Computed values

SevenNet-0 (machine-learned potential) run on orthorhombic Li2SeO4 (Cmcm, orthorhombic) finished: cell volume = 317.9 Å³, number of formula units Z = 4
DFT-HSE06 run on Nowotny–Juza MgLiAs finished: cell volume = 234.2 Å³, number of atoms in the cell = 12
r2SCAN+rVV10 run on tetragonal SnIn (P4/mmm, tetragonal) finished: cell volume (Z = 1) = 52.42 Å³, volume per atom = 26.21 Å³
PET-OMat-S (machine-learned potential) run on tetragonal FeSrCa2O6 (I4/m, tetragonal) finished: cell volume = 268.5 Å³, number of formula units Z = 2
MACE-MPA-0 (machine-learned potential) run on SrNb2O6 (C2/m) finished: cell volume = 274.9 Å³, number of atoms in the cell = 18
DFT-r2SCAN run on rhombohedral HgPb4S5 (R-3m, rhombohedral) finished: cell volume (hexagonal axes, 30 atoms) = 762.3 Å³, volume per atom = 25.41 Å³
DFT-r2SCAN run on orthorhombic Nb3Sc2Ge3 (Amm2, orthorhombic) finished: cell volume (Z = 4) = 575.0 Å³
DFT-r2SCAN run on rhombohedral Cu3IrMg2 (R-3m, rhombohedral) finished: cell volume (hexagonal axes) = 260.3 Å³, number of formula units Z = 3
r2SCAN+rVV10 run on monoclinic Ga2Sr8O (C2/m, monoclinic) finished: cell volume (22 atoms) = 857.6 Å³
DFT-r2SCAN run on tetragonal IrThB4 (I4/mmm, tetragonal) finished: cell volume (24 atoms) = 274.8 Å³
PET-OMat-S+D3(BJ) (machine-learned potential) run on InGa5As3Bi3 (P3m1) finished: cell volume = 341.9 Å³, number of formula units Z = 1
MACE-MPA-0 (machine-learned potential) run on Ti4TaNbP2 (Amm2) finished: cell volume = 246.8 Å³, number of formula units Z = 2, volume per atom = 15.43 Å³
DFT-r2SCAN run on tetragonal ReAg2O4 (I-42m, tetragonal) finished: cell volume (28 atoms) = 829.6 Å³, volume per atom = 29.63 Å³
DFT-r2SCAN run on orthorhombic Zr3Hf7 (Immm, orthorhombic) finished: cell volume = 449.6 Å³, number of formula units Z = 2
PET-MAD-S 1.6 (machine-learned potential) run on Rb2NbBr2I4 (C2/m) finished: cell volume (Z = 2) = 697.2 Å³, volume per atom = 38.73 Å³
rVV10 run on triclinic C18H12N2O2 (P-1, triclinic) finished: cell volume = 320.3 Å³, number of formula units Z = 1
PBE+D3 run on rhombohedral CsICl2 (R-3m, rhombohedral) finished: cell volume (hexagonal axes) = 456.8 Å³, number of atoms in the cell = 12, volume per atom = 38.07 Å³
DFT-PBEsol run on Cs2ZnGeCl6 (Fm-3m) (remark: doubtful: two programs disagree under PBEsol) finished: cell volume (40 atoms) = 1054 Å³
r2SCAN+rVV10 run on In8Te12S3 (C2/c) finished: cell volume = 2973 Å³, number of atoms in the cell = 92
DFT-r2SCAN run on Sc3AlN2 (P63/mmc) finished: cell volume = 174.4 Å³, number of formula units Z = 2
DFT-r2SCAN run on MgCdZn4Te6 (Cm) finished: cell volume (24 atoms) = 731.5 Å³
DFT-PBEsol run on B1 BaSe finished: cell volume (Z = 4) = 284.1 Å³
DFT-r2SCAN run on tetragonal Al3Mo (I4/mmm, tetragonal) finished: cell volume = 119.0 Å³, number of atoms in the cell = 8
TM run on tetragonal NiIrW2 (P4/mmm, tetragonal) finished: cell volume (4 atoms) = 56.08 Å³